First-principles data

Calculations on orthorhombic Pb3ZrTi2O9 (Pmm2) with SevenNet-0+D3(BJ) (machine-learned potential) yield a unit cell volume of 205.0 Å³ and a number of formula units Z of 1. With rigid-ion Morse (force field), we obtain for cubic SrMgTi2O6 (Fm-3m) a unit cell volume of 464.2 Å³ and a number of atoms in the cell of 40. With PBE, we obtain for cubic Bi2Sn2O7 a unit cell volume of 1242 Å³ and a number of formula units Z of 8. Calculations on trigonal Ta5Mo (P-3m1) with PET-OMat-S (machine-learned potential) yield a unit cell volume of 106.9 Å³ and a number of formula units Z of 1. With r²SCAN+rVV10, we obtain for hexagonal Nb2ZnC (P63/mmc) a unit cell volume (Z = 2) of 115.3 Å³. With WC, we obtain for orthorhombic Cu5RuAl6 (Cmmm) a unit cell volume of 313.7 Å³, a number of atoms in the cell of 24 and a volume per atom of 13.07 Å³. With PET-OMAD-S (machine-learned potential), we obtain for hexagonal CoCN2 (P63/mmc) a unit cell volume of 68.35 Å³ and a number of formula units Z of 2. With PET-OMat-S (machine-learned potential), we obtain for orthorhombic PtCuAl (Imm2) a unit cell volume (Z = 2) of 82.81 Å³. With PET-MAD-S 1.6 (machine-learned potential), we obtain for tetragonal BaIrSbF (P4/nmm) a unit cell volume of 181.5 Å³ and a number of atoms in the cell of 8. Calculations on rhombohedral K2CdSe2O6 (R-3m) with MACE-MPA-0 (machine-learned potential) yield a unit cell volume (hexagonal axes, 33 atoms) of 566.3 Å³. With r²SCAN-L, we obtain for 4H-Ag a unit cell volume of 71.04 Å³ and a number of atoms in the cell of 4. Calculations on hexagonal TlAg3MgTiO6 (P-6c2) with HSE06 yield a unit cell volume (Z = 2) of 327.6 Å³. Calculations on B2 FeRh (Pm-3m) with PBE yield a unit cell volume of 27.17 Å³ and a number of formula units Z of 1. Calculations on monoclinic Sn2SiGeO8 (Pm) with PBEsol yield a unit cell volume of 124.5 Å³, a number of formula units Z of 1 and a volume per atom of 10.37 Å³. Calculations on orthorhombic SrMn2O4 (Cmmm) with r2SCAN yield a unit cell volume of 170.8 Å³ and a number of atoms in the cell of 14. With PBEsol, we obtain for tetragonal Ti3TaIn2 (P4/mmm) a unit cell volume (Z = 1) of 108.3 Å³ and a volume per atom of 18.04 Å³. Calculations on orthorhombic ordered In0.6Ga0.4P (Imm2) with HSE06 yield a unit cell volume of 469.0 Å³, a number of atoms in the cell of 20 and a volume per atom of 23.45 Å³. With LAK, we obtain for tetragonal ordered Al0.5In0.5Sb (P-4m2) a unit cell volume (4 atoms) of 135.8 Å³. Calculations on Pd3FeCu2 (P4/mmm) with PBEsol yield a unit cell volume (6 atoms) of 78.94 Å³. Calculations on InAl3P4 (Pmm2) with HSE06 yield a unit cell volume of 172.9 Å³, a number of formula units Z of 1 and a volume per atom of 21.62 Å³. With r2SCAN, we obtain for PtGe4 (Ccce) a unit cell volume of 355.8 Å³, a number of formula units Z of 4 and a volume per atom of 17.79 Å³. With r2SCAN, we obtain for monoclinic Ta3AgSi (Cm) a unit cell volume of 2698 Å³ and a number of formula units Z of 32. Calculations on monoclinic Pb4SSe2Te (C2/m) with PET-MAD-S 1.6 (machine-learned potential) yield a unit cell volume (16 atoms) of 482.7 Å³ and a volume per atom of 30.17 Å³. With PET-OMat-S (machine-learned potential), we obtain for Zr2TiCo3Cu6 (Fmmm) a unit cell volume (48 atoms) of 636.9 Å³ and a volume per atom of 13.27 Å³.